First-principles data

Ge2NiCl6 (P-3) | rVV10 | mean electron effective mass: 2.60 electron masses
BaSnRuO6 (P-31c) | DFT (r2SCAN) | mean electron effective mass: 7.90 electron masses
C6H6As2Cl4N2 (P-1) | r²SCAN+rVV10 | mean electron effective mass: 1.50 electron masses
MnBr2 (C2/m) | rVV10 (remark: doubtful) | mean electron effective mass: 1.80 electron masses
Cs4Na2PAs (P-6m2) | DFT (r2SCAN) | mean electron effective mass: 0.19 electron masses
CoI2·2H2O (P-1) | r²SCAN+U+rVV10 | mean electron effective mass: 22.00 electron masses
Ga5AlP2Sb4 (C2), biaxial ε∥ = -0.8%, (001) plane | DFT (r2SCAN) | mean electron effective mass: 0.09 electron masses
CsLiPbF6 (P312) | DFT-PBEsol | mean electron effective mass: 1.14 electron masses
TlI-type AgCl (Cmcm) | DFT (r2SCAN) | mean electron effective mass: 0.28 electron masses [observed: AgCl (Fm-3m): electron mass 0.41 m_e (polaron)]
YGaBr6 (Fm-3m) | DFT (LDA) | mean electron effective mass: 0.21 electron masses
KHoBeF6 (P21/m) | DFT (r2SCAN) | mean electron effective mass: 0.66 electron masses
LaTlS2 (R-3m) | HISS | mean electron effective mass: 0.93 electron masses